Pd2PtNi3 [R-3m, No. 166] / MACE-MPA-0 (machine-learned potential) / C44: 61.04 GPa / νH: 0.340 / vL (polycrystal): 4.788 km/s / shear sound speed (polycrystalline): 2.356 km/s / Debye temperature (elastic): 331.7 K
CeAgO [P4/nmm, No. 129] / MACE-MPA-0 (machine-learned potential) / C44: 21.62 GPa / νH: 0.291 / vL (polycrystal): 3.810 km/s / shear sound speed (polycrystalline): 2.068 km/s / Debye temperature (elastic): 251.7 K
wurtzite zinc oxide / r²SCAN / C44: 38.9 GPa / C66: 41.8 GPa [observed: C44 = 44.3 GPa (wurtzite), C66 = 44.3 GPa (hexagonal, class 6mm)]
As4Te2S [R-3m, No. 166] / rVV10 / C44: 25.81 GPa / νH: 0.252
In3Al2AsSb4 [R3m, No. 160] / SevenNet-l3i5 (machine-learned potential) / C44: 13.08 GPa / νH: 0.338 / theoretical Vickers hardness (Hv, empirical model): 2.357 GPa / vL (polycrystal): 3.610 km/s / shear sound speed (polycrystalline): 1.787 km/s / Debye temperature (elastic): 186.9 K
Nb3Mn2Ag [P4/mmm, No. 123] / PET-OMat-S (machine-learned potential) / C44: 56.23 GPa / νH: 0.348 / vL (polycrystal): 5.216 km/s / shear sound speed (polycrystalline): 2.517 km/s / Debye temperature (elastic): 335.9 K
VCu6In [P4/mmm, No. 123], at the lattice parameters of VPd6In / MACE-MPA-0 (machine-learned potential) / C44: 29.10 GPa / νH: 0.270 / vL (polycrystal): 3.264 km/s / shear sound speed (polycrystalline): 1.833 km/s / Debye temperature (elastic): 242.5 K
MgInZr8Ag2 [I4/mmm, No. 139] / MACE-MPA-0 (machine-learned potential) / C44: 52.13 GPa / νH: 0.323 / vL (polycrystal): 4.274 km/s / shear sound speed (polycrystalline): 2.184 km/s / Debye temperature (elastic): 259.8 K
NaBaSeF [P4/nmm, No. 129] / PET-MAD-S 1.6 (machine-learned potential) / C44: 23.57 GPa / νH: 0.263 / vL (polycrystal): 3.910 km/s / shear sound speed (polycrystalline): 2.218 km/s / Debye temperature (elastic): 253.2 K
Mg2CdZnSe4 [I-42m] / PET-OMat-S (machine-learned potential) / C44: 25.38 GPa / νH: 0.328 / vL (polycrystal): 4.150 km/s / shear sound speed (polycrystalline): 2.102 km/s / Debye temperature (elastic): 234.5 K
RuCoSi4 [R-3m, No. 166] / PET-OMat-S (machine-learned potential) / C44: 60.51 GPa / νH: 0.360 / vL (polycrystal): 6.338 km/s / shear sound speed (polycrystalline): 2.965 km/s / Debye temperature (elastic): 411.8 K
MnHfBr6 [R-3, No. 148] / PET-OMat-S (machine-learned potential) / C44: 16.82 GPa / Γ-point frequency of the computational cell's topmost phonon branch: 213.3 1/cm / νH: 0.183 / vL (polycrystal): 2.757 km/s / shear sound speed (polycrystalline): 1.718 km/s / Debye temperature (elastic): 181.2 K